Calculated properties

formula  symmetry  system  theory  result
CsU2O4F5  Cmcm  -  DFT (r2SCAN)  hull distance 0.0 meV atom⁻¹; E_coh 5.76 eV/atom; density 5.55 g/cm3; ΔH_f (incl. SOC) -3.494 eV/atom
Al5C3N  P63/mmc  Al vacancy, 4f (1/3, 2/3, z) with z = 0.05, growth limit where the defect's ΔH_f is lowest  r2SCAN with HSE06 band edges  formation energy with the Fermi level at midgap 3.30 eV
Fddd Ag2SeO4(001) on Pm-3m Na3OCl(100)  -  -  r2SCAN+rVV10  work of separation 1.18 J m-2; shortest nearest-neighbor distance across the interface 1.84 Å; interface dipole potential 1.22 eV
Ti6RuPd  Pm-3  -  HSE12s  calculated band-gap energy 0.00 eV